Calculated properties

According to harmonic phonons (r²SCAN+U+rVV10, with PBEsol+U's Born charges), Mn₃Si₄O₁₂ [P-1] has a lowest optical phonon at Γ (negative if imaginary) by r2SCAN+U of 95 cm⁻¹, a highest phonon at Γ without the LO shift by r2SCAN+U of 1125 cm⁻¹, a lowest phonon among the waves that double the cell (negative if imaginary) by r2SCAN+U of 17 cm⁻¹, a most imaginary phonon (negative, or 0 if there is none) by r2SCAN+U of 0 cm⁻¹, a top of the phonon spectrum by r2SCAN+U of 1187 cm⁻¹ and a mean phonon frequency by r2SCAN+U of 491 cm⁻¹.